Task: estimate the Quantum ESPRESSO (PBE, equivalent core) result for a surface of HO–Si–O–Si–CN dimers strained by +1%.
Answer: N 1s shift -1.33 eV and Si 2p shift of the left atom 1.62 eV